1. Na5O5Pa [C2/m]: r2SCAN mean Bader atomic volume of sodium 9.0 Å³, mean Bader atomic volume of protactinium 16.1 Å³, mean Bader atomic volume of oxygen 18.9 Å³
2. CoMn4V5 [P4/mmm]: r2SCAN mean Bader atomic volume of vanadium 11.1 Å³, mean Bader atomic volume of manganese 14.7 Å³, mean Bader atomic volume of cobalt 14.5 Å³
3. Ta2CrMn8Al [Cm]: r2SCAN mean Bader atomic volume of tantalum 16.5 Å³, mean Bader atomic volume of chromium 13.5 Å³, mean Bader atomic volume of manganese 13.7 Å³, mean Bader atomic volume of aluminum 12.1 Å³
4. KBeScSe3 [Cmcm]: r2SCAN mean Bader atomic volume of potassium 21.6 Å³, mean Bader atomic volume of beryllium 2.5 Å³, mean Bader atomic volume of scandium 10.5 Å³, mean Bader atomic volume of selenium 36.9 Å³
5. Pd6AuAs [C2/m]: r2SCAN mean Bader atomic volume of palladium 15.3 Å³, mean Bader atomic volume of gold 18.0 Å³, mean Bader atomic volume of arsenic 13.7 Å³
6. HfZrV4 [F222]: r2SCAN mean Bader atomic volume of hafnium 17.5 Å³, mean Bader atomic volume of zirconium 16.4 Å³, mean Bader atomic volume of vanadium 17.1 Å³
7. YO [R-3m]: r2SCAN mean Bader atomic volume of yttrium 20.1 Å³, mean Bader atomic volume of oxygen 16.0 Å³
8. Sr3GaAl [Pmmn]: r2SCAN mean Bader atomic volume of strontium 34.4 Å³, mean Bader atomic volume of gallium 47.5 Å³, mean Bader atomic volume of aluminum 37.7 Å³
9. UGeTe4 [Cmc21]: r²SCAN+rVV10 mean Bader atomic volume of uranium 21.7 Å³, mean Bader atomic volume of germanium 21.7 Å³, mean Bader atomic volume of tellurium 37.7 Å³
10. IrPdZn5 [P4/mmm]: r2SCAN mean Bader atomic volume of iridium 21.6 Å³, mean Bader atomic volume of palladium 19.6 Å³, mean Bader atomic volume of zinc 12.9 Å³
11. AuCuPd2 [R-3m]: r2SCAN mean Bader atomic volume of palladium 15.5 Å³, mean Bader atomic volume of copper 11.7 Å³, mean Bader atomic volume of gold 16.7 Å³
12. Rb2Cu3PuF12 [P-1]: r²SCAN+U mean Bader atomic volume of rubidium 29.6 Å³, mean Bader atomic volume of copper 9.0 Å³, mean Bader atomic volume of plutonium 16.6 Å³, mean Bader atomic volume of fluorine 15.7 Å³
13. F8OPSb [P21/c]: r²SCAN+rVV10 mean Bader atomic volume of antimony 8.3 Å³, mean Bader atomic volume of phosphorus 2.5 Å³, mean Bader atomic volume of oxygen 15.7 Å³, mean Bader atomic volume of fluorine 15.5 Å³
14. Cl5NSi2 [P21/c]: r²SCAN+rVV10 mean Bader atomic volume of silicon 3.9 Å³, mean Bader atomic volume of nitrogen 18.2 Å³, mean Bader atomic volume of chlorine 34.6 Å³
15. C17H12O3S [P21]: r²SCAN+rVV10 mean Bader atomic volume of carbon 9.9 Å³, mean Bader atomic volume of hydrogen 6.1 Å³, mean Bader atomic volume of oxygen 16.1 Å³, mean Bader atomic volume of sulfur 26.1 Å³
16. Mn8O16Po [P-1]: r²SCAN+U mean Bader atomic volume of manganese 7.0 Å³, mean Bader atomic volume of polonium 30.4 Å³, mean Bader atomic volume of oxygen 12.0 Å³
17. Ag3Ca3Pd [C2/m]: r2SCAN mean Bader atomic volume of calcium 15.4 Å³, mean Bader atomic volume of palladium 27.5 Å³, mean Bader atomic volume of silver 32.4 Å³
18. BiO3Sc [Pnma]: r2SCAN mean Bader atomic volume of bismuth 19.3 Å³, mean Bader atomic volume of scandium 8.4 Å³, mean Bader atomic volume of oxygen 13.7 Å³
19. AsCsH2O4 [Fdd2]: r2SCAN mean Bader atomic volume of cesium 37.5 Å³, mean Bader atomic volume of hydrogen 1.3 Å³, mean Bader atomic volume of arsenic 8.4 Å³, mean Bader atomic volume of oxygen 18.8 Å³
20. C6H7N2NaO6 [P-1]: r²SCAN+rVV10 mean Bader atomic volume of sodium 8.3 Å³, mean Bader atomic volume of carbon 7.6 Å³, mean Bader atomic volume of oxygen 17.5 Å³, mean Bader atomic volume of nitrogen 15.7 Å³, mean Bader atomic volume of hydrogen 2.9 Å³
21. As2Mg2Pd3 [C2/m]: r2SCAN mean Bader atomic volume of magnesium 6.1 Å³, mean Bader atomic volume of palladium 20.6 Å³, mean Bader atomic volume of arsenic 22.4 Å³
22. BiOSe [I4/mmm]: r2SCAN mean Bader atomic volume of bismuth 19.9 Å³, mean Bader atomic volume of oxygen 12.5 Å³, mean Bader atomic volume of selenium 29.6 Å³
23. Cu2Ge4Pd2Sr3 [Immm]: r2SCAN mean Bader atomic volume of strontium 19.1 Å³, mean Bader atomic volume of palladium 20.7 Å³, mean Bader atomic volume of copper 21.2 Å³, mean Bader atomic volume of germanium 24.1 Å³
24. CoFe4Ga [P4/mmm]: r2SCAN mean Bader atomic volume of iron 11.6 Å³, mean Bader atomic volume of cobalt 12.2 Å³, mean Bader atomic volume of gallium 12.8 Å³
25. Cu2HfGa [Fm-3m]: r2SCAN mean Bader atomic volume of copper 14.6 Å³, mean Bader atomic volume of hafnium 13.5 Å³, mean Bader atomic volume of gallium 15.3 Å³
26. B7INi3O13 [F-43c]: r²SCAN+U mean Bader atomic volume of nickel 10.3 Å³, mean Bader atomic volume of boron 1.1 Å³, mean Bader atomic volume of oxygen 11.2 Å³, mean Bader atomic volume of iodine 34.3 Å³
27. AlZnZr2 [I4/mmm]: r2SCAN mean Bader atomic volume of zirconium 17.3 Å³, mean Bader atomic volume of zinc 19.8 Å³, mean Bader atomic volume of aluminum 20.9 Å³
28. La3InSi [Fmm2]: r2SCAN mean Bader atomic volume of lanthanum 26.8 Å³, mean Bader atomic volume of indium 39.0 Å³, mean Bader atomic volume of silicon 34.9 Å³
29. Ir2LaTiZn [I-4m2]: r2SCAN mean Bader atomic volume of lanthanum 20.6 Å³, mean Bader atomic volume of titanium 10.8 Å³, mean Bader atomic volume of iridium 25.3 Å³, mean Bader atomic volume of zinc 13.9 Å³
30. ordered TaW0.25Mo0.75 [Pmmm]: r2SCAN mean Bader atomic volume of tantalum 15.3 Å³, mean Bader atomic volume of tungsten 19.2 Å³, mean Bader atomic volume of molybdenum 17.7 Å³
31. beta-O4ReTl: r2SCAN mean Bader atomic volume of thallium 28.6 Å³, mean Bader atomic volume of rhenium 11.4 Å³, mean Bader atomic volume of oxygen 17.1 Å³
32. I5K2NORu [Pnma]: r²SCAN+rVV10 mean Bader atomic volume of potassium 23.6 Å³, mean Bader atomic volume of ruthenium 15.2 Å³, mean Bader atomic volume of oxygen 15.8 Å³, mean Bader atomic volume of nitrogen 11.1 Å³, mean Bader atomic volume of iodine 47.3 Å³